Crystal, Symmetry, Functional, Result
Ga₂CrPuO₈, "Cmmm, no. 65", r2SCAN+U, computed E_gap 0.22 eV
Ba₃Ti₃O₈, "Cmcm, no. 63", r2SCAN, enthalpy of formation -3.26 eV per atom